DFT results

Within r2SCAN meta-GGA, NbW7 in P4/mmm (+2.4% uniaxial strain along [110]) is found to have a calculated band gap of 0.00 eV. Within r2SCAN meta-GGA, HfZrAg2Ge4 in P4mm is found to have a plasma frequency of 4.43 eV, a rms Fermi velocity of 5.94 ×10⁵ m/s, a resistivity times mean free path of 15.9 ×10⁻¹⁶ Ω m², a lowest plasma frequency of 3.59 eV, a highest plasma frequency of 4.79 eV and a resistivity times mean free path along best axis of 14.0 ×10⁻¹⁶ Ω m². Within r2SCAN meta-GGA, BaRhZnGa<sub>2</sub> in P4/mmm is found to have a quadrupole coupling size (Ga) of 78.3 MHz and a highest NQR line (Ga) of 39.2 MHz. RaSnCl<sub>3</sub>F<sub>3</sub> in P1 was studied in HSE06 hybrid DFT, where its calculated band gap equals 5.00 eV. RbPbPrBr<sub>6</sub> in P-31c was studied in r2SCAN+rVV10 shifted to the HSE06 gap, where its refractive index at 589 nm (across c) equals 1.93 and its refractive index at 589 nm (along c) equals 1.88. Within r2SCAN meta-GGA, Mo in place of Ti at the interface of C49-TiSi2(010) on Si0.5Ge0.5(001) (1.62×10¹⁴ per cm²) (remark: an idealized interface; this method failed its lab check) is found to have a segregation energy (from the interior of C49-TiSi2) of -0.81 eV and a shift of the electron barrier (doped less clean) of -0.04 eV. Li<sub>3</sub>Bi<sub>7</sub>S<sub>12</sub> in C2/m was studied in r2SCAN meta-GGA, where its energy above hull equals 1 meV/atom, its cohesive energy equals 3.21 eV/atom, its density equals 5.90 g/cm³ and its formation energy with spin-orbit coupling equals -0.556 eV/atom. Within DFT-LDA, Hg<sub>3</sub>SbAs<sub>2</sub>P<sub>3</sub> in P31m (remark: doubtful: it includes the strain energy of another functional's geometry) is found to have a formation energy of 0.17 eV/atom.